Ga3Ir2 (space group P-3m1, no. 164) was studied in r2SCAN meta-GGA, where its conventional cell volume (Z = 1) equals 78.67 Å³.
LaO4Sm3Te2 (space group P4mm, no. 99) was studied in HSE06 hybrid DFT, where its conventional cell volume (10 atoms) equals 208.4 Å³ and its volume per atom equals 20.84 Å³.
CaLaCo4As4 (space group P4/mmm) was studied in HSE12 (remark: doubtful), where its unit cell volume equals 186.0 Å³ and its number of formula units Z equals 1.
NdFe2Co2Ge2 (space group Pnnm) was studied in DFT (PBE), where its conventional cell volume equals 212.0 Å³, its number of formula units Z equals 2 and its volume per atom equals 15.14 Å³.
BrCl2K (space group Pbca, no. 61) was studied in r2SCAN+rVV10, where its volume of the unit cell (Z = 4) equals 464.8 Å³ and its volume per atom equals 29.05 Å³.
Fe2V2O7 (space group Fdd2) was studied in r2SCAN+U, where its cell volume equals 1152 Å³ and its number of formula units Z equals 8.
Within DFT (PBEsol), Ga3N7Sc4 (space group R3m, no. 160) is found to have a cell volume (hexagonal axes) of 436.8 Å³ and a number of formula units Z of 3.
Within DFT (PBEsol), CdLi3Rb3S6Zn2 (space group F222, no. 22) is found to have a cell volume V (60 atoms) of 1305 Å³.
Na3Sc2IrO6 (space group C2/m) was studied in r2SCAN meta-GGA, where its cell volume V (24 atoms) equals 270.5 Å³ and its volume per atom equals 11.27 Å³.
FeSb3Tm (space group Pbcm, no. 57) was studied in DFT (PBE), where its unit cell volume equals 449.4 Å³ and its number of atoms in the cell equals 20.
Within PET-OMat-S (machine-learned potential), Ta2Ru2CN (space group Pm) is found to have a conventional cell volume of 74.78 Å³, a number of formula units Z of 1 and a volume per atom of 12.46 Å³.
Within DFT (PBEsol), Au2Si (space group Cmcm) is found to have a cell volume V (12 atoms) of 225.0 Å³ and a volume per atom of 18.75 Å³.
Ba3Hf3P4Sb2 (space group P-1, no. 2) was studied in optPBE-vdW, where its unit cell volume equals 328.0 Å³ and its number of formula units Z equals 1.
Within DFT (PBE), AgNiSbSn (space group Pmn21, no. 31) is found to have a cell volume of 159.9 Å³, a number of formula units Z of 2 and a volume per atom of 19.99 Å³.
Within r2SCAN meta-GGA, ClCu6O8Tl (space group Fm-3m, no. 225) is found to have a cell volume V (64 atoms) of 771.2 Å³.
FeGeLiO4 (space group Imma, no. 74) was studied in r2SCAN+U, where its cell volume equals 285.0 Å³ and its number of formula units Z equals 4.